Computed values

Formula & Symmetry & System & Functional & Remark & Result \\
\hline
HgAlSiSb$_{3}$ & Pm & - & r2SCAN+rVV10 & - & density ρ 6.21 g/cm3; E$_{compound}$ − E$_{competing}$ phases 55 meV per atom; E$_{coh}$ 2.97 eV atom⁻¹; DOS(E$_{F}$) 0.14 per eV per atom \\
hafnium iridium germanide HfIrGe & Pnma & - & r2SCAN & - & resistivity–mean free path product along the worst axis 24.8 ×10⁻¹⁶ Ω m² \\
sodium indium chloride NaIn$_{2}$Cl$_{3}$ & Immm & - & PBEsol & doubtful & orientationally averaged effective hole mass (harmonic average) 0.642 m₀ \\
Y3Pd7Ag2 & R-3m & - & r2SCAN & - & 450 nm reflectance 59 %; 550 nm reflectance 59 %; 633 nm reflectance 60 %; 650 nm reflectance 60 % \\
RbTe & P-62m & neutral Rb vacancy (site 1 of 2), 36-atom cell & HSE06 & - & largest single-site spin moment (m$_{max}$) 0.094 Bohr magnetons \\
zinc indium phosphide Zn$_{2}$InP$_{2}$ & I4/mmm & - & LDA & - & computed band gap E$_{g}$ 0.0 eV \\
iridium monoboride & Pnma & (010) surface, film 7.6 angstroms in thickness & r2SCAN & - & electronic DOS in a window of about ±0.2 eV centered on the Fermi energy 0.205 states/eV per atom \\
Y$_{6}$CTe$_{3}$Se$_{2}$ & C2/m & - & r2SCAN+rVV10 & - & ε$_{2}$ at 3 eV excluding the intraband (Drude) term 4.8; ε$_{2}$ at 5 eV excluding the intraband (Drude) term 9.5 \\
potassium magnesium beryllium fluoride KMgBe$_{2}$F$_{8}$ & P-1 & - & r2SCAN & - & absolute energy difference between the majority- and minority-spin VBMs 0.03 eV \\
intermetallic Ag$_{7}$Al & Fm-3m & - & HISS & - & computed band gap E$_{g}$ 0.0 eV \\
HP3-silicon(IV) sulfide & - & (101) surface, outermost layer half a plane of S, subsurface S and Si & r2SCAN & - & change in distance of the outermost S atoms from the slab midplane on relaxation 0.10 Å \\
Na2PbP4O12 & P4/nbm & - & r2SCAN & - & formation energy relative to the convex hull 1 meV per atom; E$_{coh}$ 5.07 eV atom⁻¹; density ρ 3.85 g/cm3; ΔE$_{f}$ with SOC -2.285 eV atom⁻¹ \\
gallium aluminum antimonide GaAlSb$_{2}$ & R3m & substitutional carbon impurity at the antimony site, Wyckoff 3a (0, 0, 0.12), at the chemical potential limit that most favors the defect & r2SCAN+rVV10 with HSE06 band edges & - & formation energy with the Fermi level at midgap 1.60 eV \\
AgCd2AlTe4 & I-42m & interstitial Fe & the study of a defect (r2SCAN+rVV10, against HSE06's band edges) & - & defect formation enthalpy at mid-gap E$_{F}$ under the growth conditions most favourable to the defect 2.18 eV; energy to form the interstitial from its elemental reservoir at a mid-gap Fermi level 2.18 eV \\
Pm-3m Ca$_{3}$BiN (110)/F-43m ZnSe (110) interface & - & - & r2SCAN+rVV10 & - & interfacial work of separation 0.58 J/m²; shortest interfacial contact distance 2.69 Å \\
zirconium tantalum carbide ZrTa$_{2}$C$_{3}$ & Immm & - & r2SCAN & - & ε$_{2}$ at 0.5 eV excluding the intraband (Drude) term 48; ε$_{2}$ at 0.75 eV excluding the intraband (Drude) term 18; ε$_{2}$ at 1 eV excluding the intraband (Drude) term 11; ε$_{2}$ at 1.25 eV excluding the intraband (Drude) term 9.2; ε$_{2}$ at 1.5 eV excluding the intraband (Drude) term 8.3; ε$_{2}$ at 2 eV excluding the intraband (Drude) term 5.4 \\
a-Te$_{66}$S$_{20}$Ge$_{9}$Ag$_{5}$ & - & - & r2SCAN+rVV10 & a learned potential made the glass; this method failed its lab check; its conductivities tend to be low & harmonic (Allen-Feldman) thermal conductivity at 600 K 0.145 W/m·K \\
Al8As7Sb & P-4m2 & - & PET-OMat-S+D3(BJ) (machine-learned potential) & - & lowest zone-center optical phonon frequency (negative if imaginary) 71.20 cm⁻¹; direction-averaged lattice contribution to the thermal conductivity at 300 K 40.59 W/m·K; phonon thermal conductivity κ$_{ph}$ in the plane normal to c at 300 K 41.67 W/m·K; c-axis lattice thermal conductivity at 300 K 38.42 W/m·K; isotopically pure lattice thermal conductivity κ$_{pure}$ at 300 K, averaged over x, y and z 40.92 W/m·K \\
zinc(II) sulfide & P6$_{3}$mc & (10-10) surface, outermost layer Zn$_{7}$S$_{7}$, subsurface Zn$_{6}$S$_{6}$ & r2SCAN & - & change in distance of the outermost S atoms from the slab midplane on relaxation 0.23 Å \\
rubidium lithium technetium bromide RbLiTcBr$_{6}$ & P-31c & - & r2SCAN+rVV10 & - & DOS effective mass m$_{d}$* of the conduction band 8.8 m₀; CB effective density of states at 300 K 6.5e+20 cm^-3; spacing of the two lowest conduction bands in the spin channel of the CBM 0.00 eV; hole effective mass 27 m₀; valence band DOS mass 8.7 m₀; VB effective density of states at 300 K 6.5e+20 cm^-3 \\
intermetallic Sc$_{2}$MgZr & P4mm & - & r2SCAN & - & abs(C$_{Q}$) for Zr 11.5 MHz; Zr NQR frequency ν$_{NQR}$ (highest line) 3.45 MHz \\
intermetallic CrRh$_{3}$ & Pm-3m & absolute temperature 300 K & r2SCAN & metallic, and in good metals electrons carry most of the heat; the lattice part leaves out scattering by electrons, so may be too high & phononic part of the thermal conductivity 18 W/m·K; lattice thermal conductivity κ$_{pure}$ of isotopically pure material 18 W/m·K; lattice thermal conductivity at a crystallite size of 100 nm 13 W/m·K; phonon thermal diffusivity 6.3 mm²/s; constant-volume heat capacity 2.87 MJ/(m³ K); heat-capacity-weighted anharmonic phonon linewidth as a percentage of frequency 0.43 \\
SrCaFe(PO$_{4}$)$_{2}$ & P-1 & absolute temperature 300 K & r2SCAN+U & - & frequency below which phonons contribute 50% of κ$_{L}$ in 100 nm grains 59 cm⁻¹; frequency below which phonons contribute 90% of κ$_{L}$ in 100 nm grains 183 cm⁻¹ \\
aluminium oxide & Pbcn & substitutional cobalt impurity at the aluminum site, 1 in every 16 substituted & HSE06 & - & ΔE$_{sub}$ 4.5 eV \\
YPd2Ga & R-3m & - & r2SCAN & - & free-carrier plasma energy without interband screening 6.34 eV; smallest principal value of unscreened ħω_p 4.60 eV; lowest plasmon energy 12.31 eV; plasmonic quality factor −ε$_{1}$/ε$_{2}$ at 633 nm 0.32; solar absorptance of an opaque sample 35 %; daylight transmission at 10 nm thickness 40 % \\
intermetallic LaZnAl & Ima2 & - & r2SCAN & - & free-carrier plasma energy without interband screening 2.06 eV; smallest principal value of unscreened ħω_p 1.88 eV; lowest plasmon energy 12.39 eV; plasmonic quality factor −ε$_{1}$/ε$_{2}$ at 633 nm 0.02; solar absorptance of an opaque sample 40 %; daylight transmission at 10 nm thickness 18 % \\
NaBaCdAs2 & C2/m & - & r2SCAN+rVV10 & - & heat of formation -0.8 eV atom⁻¹ \\
Sr$_{5}$Bi$_{2}$Te$_{2}$S$_{6}$ & P-3m1 & mobile holes (h⁺) & HSE06 + SOC & - & Seebeck coefficient (1e+18 cm⁻³ doping, 300 K) 381 uV/K; Seebeck coefficient (1e+19 cm⁻³ doping, 300 K) 186 uV/K; Seebeck coefficient (1e+20 cm⁻³ doping, 300 K) 45 uV/K \\
iron gallium germanide Fe$_{5}$Ga$_{2}$Ge & I4/mmm & - & SevenNet-0 (machine-learned potential) & - & elastic tensor component C$_{44}$ 101.8 GPa; polycrystalline Poisson's ratio ν (Hill average) 0.338; speed of sound (longitudinal, polycrystalline) 5.379 km/s; polycrystalline transverse sound velocity 2.662 km/s; Debye temperature from elastic constants 386.7 K \\
Rb2ScIO6 & R-3m & - & r2SCAN shifted to the HSE06 gap & - & RI at 589 nm (polarization ⊥ c) 1.85; n$_{c}$(589 nm) 1.91 \\
double perovskite Ba$_{2}$LuIrO$_{6}$ & - & - & r2SCAN & - & density ρ 8.62 g/cm3; E$_{compound}$ − E$_{competing}$ phases -32 meV per atom; E$_{coh}$ 5.89 eV atom⁻¹; DOS(E$_{F}$) 0.30 per eV per atom \\
NpMo2O6 & P42/mnm & - & r2SCAN+U & - & absolute value of the spin moment μ$_{S}$ at the Np site (SOC included) 1.61 Bohr magnetons; absolute value of the spin moment μ$_{S}$ at the Mo site (SOC included) 1.61 Bohr magnetons; spin contribution to the total magnetic moment with SOC 6.91 μB per formula unit \\